Calculated properties

Compound	Symmetry	Functional	Volume of the unit cell [Å³]	Number of formula units Z
CoGaGe₂	P2/c	DFT-r2SCAN	248.0	4